Q: What does HSE06 hybrid DFT give for KTl₂PaF₈ [I4̄m2, no. 119]?
A: The calculated E_gap is 4.6 eV.

Task: estimate the r2SCAN meta-GGA result for Ba₃BiO₆ [R3̄, no. 148].
Answer: DOS at E_F with SOC 0.65 per eV per atom

Task: estimate the DFT (PBEsol) result for UAs₂ [Pnma, no. 62] (+2.4% biaxial strain in the (100) plane).
Answer: cell parameter a 6.795 Å, b-axis length 3.913 Å, lattice constant c 9.469 Å, mass density 10.23 g/cm³, mean nearest-neighbour (NN) spacing 2.787 Å and minimum first-shell coordination distance d_min of As 2.626 Å

Task: estimate the DFT-LDA result for Hg₂Zn₆S₇Se [P3m1, no. 156].
Answer: calculated minimum direct band gap 0.600 eV

Task: estimate the HSE06 with spin–orbit coupling result for electrons in 1T-TiSe2 [P-3m1].
Answer: thermopower S with 1e+18 carriers/cm³ at 600 K -17 μV K⁻¹, thermopower S with 1e+19 carriers/cm³ at 600 K -19 μV K⁻¹, thermopower S with 1e+20 carriers/cm³ at 600 K -36 μV K⁻¹ and thermopower S with 1e+21 carriers/cm³ at 600 K -81 μV K⁻¹

Task: estimate the r2SCAN meta-GGA result for Ti₂Ru₃Sb₂ [R3m, no. 160].
Answer: basal-plane hole effective mass 0.80 m_0 and c-axis hole effective mass 0.39 m_0

Task: estimate the DFT (PBEsol) result for hexagonal Fe₃Ge.
Answer: 300 K current-weighted mean free path of conduction electrons 8.9 nm and spin polarisation of the current towards the majority spin 55 %

Q: What does r2SCAN meta-GGA give for TlBi₃F₁₀ [Fm3̄m, no. 225]?
A: The energy above the hull (EAH) is 0.0 meV atom⁻¹, the crystal binding energy relative to isolated atoms is 3.79 eV/atom, the mass density is 7.78 g/cm³ and the formation energy per atom including spin-orbit coupling is -2.376 eV/atom.

Task: estimate the r2SCAN meta-GGA result for YbCo₂Al₈ [Pbam, no. 55].
Answer: absorptive part ε_2 of the interband dielectric function averaged from 800 to 2500 nm 35

Q: What does r2SCAN+rVV10 give for amorphous C95H5 at 3.457 g/cm³ (remark: a learned potential made the glass; the glass is under strong stress)?
A: The cell pressure is 31.3 GPa.

Task: estimate the PET-MAD-S 1.6+D3(BJ) (machine-learned potential) result for InAlP₂ [P3m1, no. 156] (+3% biaxial strain in the (0001) plane).
Answer: volume 24 Å³/atom

Q: What does r2SCAN+U give for MgV₄O₉ [P4/n, no. 85]?
A: The Mg RMS displacement per axis at 0 K is 0.063 Å, the V RMS displacement per axis at 0 K is 0.038 Å and the O RMS displacement per axis at 0 K is 0.060 Å.

Task: estimate the r2SCAN+rVV10 result for Na₂MgSnSe₄ [C2, no. 5].
Answer: calculated E_gap 1.9 eV

Q: What does revTPSS give for a neutral vacant S site (next to 2 Cd and 3 Pb) in Pb₃CdS₄ [Imm2, no. 44] (24-atom cell, from the pure elements) (remark: doubtful: it includes the strain energy of another functional's geometry)?
A: The E_f is 2.3 eV.

Task: estimate the HSE06 hybrid DFT result for a vacant La site neighboring Sr at the La position in rhombohedral LaAlO₃ (remark: Sr_La–v_La(+1) has rearranged away from the named sites; the host may rearrange around Sr_La–v_La(+1); a lower state of Sr_La–v_La(+1) may be missing).
Answer: total magnetic moment in charge state +1 1 Bohr magnetons

Task: estimate the rev-vdW-DF2 result for Pt3Cd [P4/mmm].
Answer: D(E) averaged from about 0.2 eV below to about 0.2 eV above E_F 1.153 states/eV per atom and average v_F 3.434 10⁵ m/s

Q: What does GW (G0W0@r2SCAN) give for Bi2GeSe4 [R-3m]?
A: The calculated E_gap is 0.9 eV.

Task: estimate the r2SCAN meta-GGA result for Hf₂TiNbC₄ [P2/m, no. 10].
Answer: unscreened Drude plasma energy 5.24 eV, ħω of the lowest plasmon 22.17 eV, solar absorptivity of the opaque material 53 %, daylight transmittance of a 10 nm film 31 %, width of the photon-energy range with hyperbolic dispersion 0.00 eV and absorptive part ε_2 of the interband dielectric function averaged from 800 to 2500 nm 7.1

Task: estimate the HSE06 with spin–orbit coupling result for CB electrons in triclinic ZnMoO₄.
Answer: thermopower S with 1e+18 carriers/cm³ at 300 K -670 μV K⁻¹, thermopower S with 1e+19 carriers/cm³ at 300 K -472 μV K⁻¹, thermopower S with 1e+20 carriers/cm³ at 300 K -275 μV K⁻¹ and thermopower S with 1e+21 carriers/cm³ at 300 K -89 μV K⁻¹

Task: estimate the DFT-LDA result for Al₆NAsSb₄ [C2, no. 5].
Answer: Voigt–Reuss–Hill shear modulus 35.25 GPa, Young's modulus (Voigt–Reuss–Hill average) 90.60 GPa and ν (Hill average) 0.285

Task: estimate the r2SCAN meta-GGA result for B2 TiRe.
Answer: magnetic moment per atom 0.0 μB per atom

Task: estimate the HSE06 hybrid DFT result for As₄Se₃O₄ [Amm2, no. 38].
Answer: E_form -0.3 eV/atom

Q: What does r2SCAN meta-GGA give for La₂Te₄O₁₁ [C2/c, no. 15]?
A: The high-frequency edge of the phonon DOS is 813 cm⁻¹, the frequency of the uppermost LO branch as q → 0 is 813 cm⁻¹, the arithmetic mean of the phonon frequencies is 313 cm⁻¹, the Debye temperature from the mean lattice vibrational frequency is 600 K, the largest frequency gap in the phonon band structure is 142 cm⁻¹ and the ZPE is 58.1 meV atom⁻¹.

Task: estimate the r2SCAN+rVV10 result for CsAg2AtCl2 [P21/m].
Answer: energy above the hull (EAH) 2 meV atom⁻¹, mass density 5.48 g/cm³ and formation energy per atom including spin-orbit coupling -1.035 eV/atom